Simulation summary

Compound, Symmetry, Theory, ħω_p [eV], Root mean square (RMS) electron velocity on the Fermi surface [×10⁵ m/s], ρλ [×10⁻¹⁶ Ω m²], Minimum unscreened plasma frequency [eV], Largest principal value of ω_p [eV], Resistivity–mean free path product along the best axis [×10⁻¹⁶ Ω m²]
PtAu5, Cmmm, r2SCAN, 6.79, 10.3, 11.7, 6.53, 7.00, 10.7
hexagonal TiPdZn, "P63/mmc, no. 194", r2SCAN, 3.61, 4.00, 16.0, 3.29, 3.76, 14.3
monoclinic Sr2AgSn3, "Cm, no. 8", r2SCAN, 3.04, 4.64, 26.6, 1.98, 3.69, 19.7
orthorhombic V2Pd8Cu, "Immm, no. 71", r2SCAN, 1.68, 1.80, 34.6, 1.57, 1.84, 28.9
monoclinic Ca3Mg7Zn4, "C2/m, no. 12", r2SCAN, 4.74, 5.90, 13.9, 3.86, 5.81, 9.75
tetragonal Sr8Rh3TaO16, "I-4, no. 82", r2SCAN, 1.55, 2.40, 53.6, 0.09, 1.89, 35.8
hexagonal ScIrZn, "P-62m, no. 189", r2SCAN, 3.11, 3.18, 17.9, 2.91, 3.47, 15.1
orthorhombic Pd3Sn2, "Ibam, no. 72", r2SCAN, 4.74, 6.15, 14.6, 4.27, 5.10, 13.2
hexagonal BaAu2Al, "P63/mmc, no. 194", r2SCAN, 5.19, 8.18, 15.9, 2.26, 6.15, 11.7
rhombohedral BiHfTe, "R-3m, no. 166", r2SCAN+rVV10, 4.12, 6.62, 20.1, 1.87, 4.87, 14.6
Mg5Ag2Ga2, C2/m, r2SCAN, 5.05, 8.39, 17.3, 4.67, 5.28, 15.4
tetragonal Ca2MgPt4Ga3, "P-4m2, no. 115", r2SCAN, 4.09, 5.87, 18.2, 3.85, 4.21, 16.4
CrRh4Ga3, R-3m, r2SCAN, 1.89, 2.21, 34.3, 1.32, 2.12, 27.7
tetragonal MgZr2Pd9, "P4/mmm, no. 123", r2SCAN, 3.64, 4.50, 19.4, 2.36, 4.14, 15.8
hexagonal NbAuZn4, "P6/mmm, no. 191", r2SCAN, 4.57, 5.93, 14.4, 3.86, 5.74, 9.18
triclinic AgMnF5, "P-1, no. 2", r2SCAN+U, 1.28, 2.08, 65.8, 0.63, 1.96, 30.0